1. Rb2Ag(BF4)F2 (P1): r²SCAN 4p-projected electron count per Rb site in the occupied bands 6.0, occupied Rb 4p band centre relative to the VBM -9.22 eV, 4d-projected electron count per Ag site in the occupied bands 9.8, occupied Ag 4d band centre relative to the VBM -1.27 eV, 2p-projected electron count per B site in the occupied bands 0.8, occupied B 2p band centre relative to the VBM -7.29 eV